With r2SCAN meta-GGA, we obtain for orthorhombic W23OsN48 (space group C222, No. 21) a formation energy of -0.24 eV per atom.
With RPA@r2SCAN, we obtain for CsCl-type CdO a formation energy of -0.84 eV per atom. Measurements on CdO (rock-salt) find a formation enthalpy of -257 kJ/mol (298 K).
With PET-OMat-S (machine-learned potential), we obtain for MgFePt2 (space group Pmmm) a formation energy of -0.50 eV per atom.
Calculations on orthorhombic Cr3V3Si2 (space group Pmm2, No. 25) with r2SCAN meta-GGA yield a formation energy of -0.39 eV per atom.
Calculations on tetragonal Ru2FeMgC (space group P4/mmm, No. 123) with r2SCAN meta-GGA yield a formation energy of 0.01 eV per atom.
With r2SCAN meta-GGA, we obtain for Sc6NiCu5 (space group Cmmm) a formation energy of -0.30 eV per atom.
Calculations on tetragonal RuMoVTa (space group P4mm, No. 99) with PET-MAD-S 1.6 (machine-learned potential) yield a formation energy of -0.33 eV per atom.
Calculations on rhombohedral AlZn2Pd4La (space group R-3m, No. 166) with r2SCAN meta-GGA yield a formation energy of -0.73 eV per atom.
With PET-OMAD-S (machine-learned potential), we obtain for hexagonal IrRu3 (space group P63/mmc, No. 194) a formation energy of -0.04 eV per atom.
Calculations on rhombohedral Zr3CN (space group R-3, No. 148) with SOGGA yield a formation energy of -1.15 eV per atom.
With DFT (PBEsol), we obtain for monoclinic NbHf2TiO8 (space group Cm, No. 8) a formation energy of -3.24 eV per atom.
Calculations on Tl2BeGeS4 (space group I-4) with r2SCAN meta-GGA yield a formation energy of -0.61 eV per atom.
With r2SCAN+rVV10, we obtain for monoclinic ZrAs2O5 (space group P21/c, No. 14) a formation energy of -2.17 eV per atom.
Calculations on tetragonal Ni2YbAs2 (space group I4/mmm, No. 139) with PET-OMat-S (machine-learned potential) yield a formation energy of -0.71 eV per atom.
Calculations on orthorhombic Ga3BN4 (space group Pmn21, No. 31) with r2SCAN meta-GGA yield a formation energy of -0.69 eV per atom.
With r2SCAN meta-GGA, we obtain for tetragonal Rb2Te (space group P4/nmm, No. 129) a formation energy of -1.16 eV per atom.